First-principles data

NbP2S8 (space group Cmce), (001) surface, S termination above 2 S, from the bulk band edges by r2SCAN+rVV10 → surface ionization potential (IP) 5.6 eV
PbFCl-type FNdS, (100) surface, a half layer of FNdS termination above FNdS, from the bulk band edges by HSE06 hybrid DFT (remark: 4f levels left out) → surface ionization potential (IP) 6.1 eV
Na2S2O6·2H2O (space group Pnma), (010) surface, ending in H over H (out of NaH), O, Na (out of NaH) and 2 O, from the bulk band edges by HSE06 hybrid DFT → surface ionization potential (IP) 6.3 eV
Ge3As2Se6 (space group R-3m), (01-111) surface, ending in Se over Ge3As2Se4, from the bulk band edges by HSE06 hybrid DFT → surface ionization potential (IP) 4.6 eV
AgHgPS4 (space group Pc), (010) surface, S termination above HgS, from the bulk band edges by r2SCAN meta-GGA → surface ionization potential (IP) 6.1 eV
BO (space group Pnnm), (010) surface by r2SCAN+rVV10 → surface ionization potential (IP) 6.4 eV
BaCaCuO3 (space group C2/m), (100) surface, BaCaO2 termination above Cu2O2, from the bulk band edges by HSE06 hybrid DFT → surface ionization potential (IP) 3.6 eV
Ba4Nb2O9 (space group P2/c), (010) surface by r2SCAN meta-GGA → surface ionization potential (IP) 3.5 eV
AlCl6Sc, free-standing 2D crystal, in-plane strain: +3%, biaxial by SCAN → ionization potential (IP) 8.5 eV
O9Pa2Th2 (space group P-3m1), (0001) surface by r2SCAN meta-GGA → surface ionization potential (IP) 5.7 eV
BBaF3O (space group P21/c), (010) surface, F termination above Ba, from the bulk band edges by HSE06 hybrid DFT → surface ionization potential (IP) 8.9 eV
AgVP2O7 (space group P21/c), (100) surface, ending in O over O and P, from the bulk band edges by HSE06 hybrid DFT → surface ionization potential (IP) 7.2 eV